Simulation summary

Crystal & Symmetry & System & Method & Remark & Result \\
\hline
chalcopyrite AgInS$_2$ & - & - & PBEsol & without LO-TO splitting & highest-frequency Γ mode without LO–TO splitting 311 1/cm \\
NbTa$_2$CN$_2$ & No. 187 & - & PBEsol & - & formation energy from the elements -1.01 eV/atom \\
K2RuNbO6 & P4/mmm & - & r2SCAN & - & maximum on-site magnetic moment 1.27 μB; net magnetization 0.00 T; energy of the lowest non-ferromagnetic order relative to the ferromagnetic state -281 meV per magnetic atom \\
LiLa3 & Pm-3m & - & PBE & - & bulk modulus B 25 GPa \\
vaterite-type YBO3 & C2/c & - & r2SCAN & - & D$_{calc}$ 4.50 g/cm³; decomposition energy ΔE$_d$ (compound minus competing phases) -83 meV per atom; energy of cohesion 7.14 eV/atom \\
RuP$_2$S$_2$ & No. 64 & - & r2SCAN & - & D$_{calc}$ 4.59 g/cm³; decomposition energy ΔE$_d$ (compound minus competing phases) 189 meV per atom; energy of cohesion 4.16 eV/atom \\
Cs$_5$IBr$_4$ & No. 12 & - & rev-vdW-DF2 & - & net spin moment 0.00 μB/atom \\
NaCuO2 & C2/m & - & phonons at Γ and the response to a field (r2SCAN) & - & AMSET input static dielectric constant ε$_0$ 8.0; effective PO phonon energy ħω_PO 48 meV \\
La2BiSb & P4/mmm & - & SCAN & doubtful: it includes the strain energy of another functional's geometry & mixing enthalpy with respect to Fm$\bar{3}$m LaSb and Fm$\bar{3}$m LaBi 2.425 meV per atom \\
TiAgPt$_2$ & No. 187 & constrained to the TiAgAl$_2$ lattice & r2SCAN & - & net spin moment 0.21 μB/atom \\
Li$_3$GaF$_6$ & No. 8 & - & r2SCAN & - & formation energy from the elements -3.06 eV/atom \\
InP on InAs at −2% strain, cation first & - & - & PBEsol & - & abs(ε$_{barrier}$) 1.48 % \\
YCuAs$_2$ & No. 129 & - & PBEsol & - & mean density of states in a window of roughly ±0.2 eV centred on E$_F$ 0.254 states/eV per atom; G$_H$ 57.88 GPa; polycrystalline Young's modulus (Hill) 145.5 GPa; second-order elastic constant C$_{11}$ 186.6 GPa; second-order elastic constant C$_{12}$ 61.61 GPa; second-order elastic constant C$_{13}$ 66.65 GPa \\
YThC$_2$N & No. 8 & - & r2SCAN & - & D$_{calc}$ 7.77 g/cm³; decomposition energy ΔE$_d$ (compound minus competing phases) 114 meV per atom; energy of cohesion 6.92 eV/atom; electronic density of states at the Fermi level N(E$_F$) 0.24 per eV per atom \\
BaSrAl$_8$ & No. 65 & - & PET-OMAD-S (machine-learned potential) & - & G$_H$ 20.20 GPa; polycrystalline Young's modulus (Hill) 53.48 GPa; highest Γ-point phonon frequency of the simulation cell 346.2 1/cm; mixing enthalpy with respect to I4/mmm SrAl$_4$ and I4/mmm BaAl$_4$ 1.300 meV per atom; Poisson's ratio from the Hill-averaged bulk and shear moduli 0.324; longitudinal acoustic velocity (polycrystalline average) 4.868 km s⁻¹ \\
double perovskite Ba$_2$YIrO$_6$ & - & - & r2SCAN & - & maximum on-site magnetic moment 0.86 μB; net magnetization 0.16 T; abs(P(E$_F$)) 100 %; energy of the lowest non-ferromagnetic order relative to the ferromagnetic state 20 meV per magnetic atom \\